First-principles data

Q: What does DD-RSH-CAM with spin-orbit coupling give for Na2HgO2 (space group I4/mmm)?
A: The calculated E_g^dir − E_g (DD-RSH-CAM) is 0.11 eV.

Task: estimate the DD-RSH-CAM with spin-orbit coupling result for wulfenite (MoPbO4) (space group No. 88).
Answer: calculated E_g^dir − E_g (DD-RSH-CAM) 0.15 eV

Q: What does DD-RSH-CAM with spin-orbit coupling give for AuInTe2 (space group C2/c)?
A: The calculated E_g^dir − E_g (DD-RSH-CAM) is 0.00 eV.

Q: What does DD-RSH-CAM with spin-orbit coupling give for Ga2TeS2 (space group I41md)?
A: The calculated E_g^dir − E_g (DD-RSH-CAM) is 0.00 eV.

Task: estimate the DD-RSH-CAM with spin-orbit coupling result for tetragonal AlInSb2 (space group No. 115).
Answer: calculated E_g^dir − E_g (DD-RSH-CAM) 0.00 eV